| crystal | space group | functional | result |
|---|---|---|---|
| CuFe$_{2}$Pt$_{4}$Rh | P4mm, no. 99 | r²SCAN+SOC | magnetic anisotropy constant 6.52 MJ/m³; magnetic anisotropy energy 2.3 meV per magnetic atom; magnetic anisotropy field 18 T; magnetic hardness parameter 3.08; bound on the energy product 172 kJ/m³; spin magnetisation 0.93 T |
| FeNbNiRh | Pmmm, no. 47 | r²SCAN+SOC | magnetic anisotropy constant 0.28 MJ/m³; magnetic anisotropy energy 0.091 meV per magnetic atom; magnetic anisotropy field 1.7 T; magnetic hardness parameter 1.47; bound on the energy product 32 kJ/m³; spin magnetisation 0.40 T |
| ZnMn$_{3}$O$_{7}$·3H$_{2}$O | R$\bar{3}$, no. 148 | r²SCAN+SOC | magnetic anisotropy constant 0.097 MJ/m³; magnetic anisotropy energy 0.034 meV per magnetic atom; spin magnetisation 0.63 T |
| Fe$_{8}$MgTa$_{3}$ | P3m1, no. 156 | r²SCAN+SOC | magnetic anisotropy constant 1.52 MJ/m³; magnetic anisotropy energy 0.19 meV per magnetic atom; magnetic anisotropy field 3.4 T; magnetic hardness parameter 1.25; bound on the energy product 244 kJ/m³; spin magnetisation 1.11 T |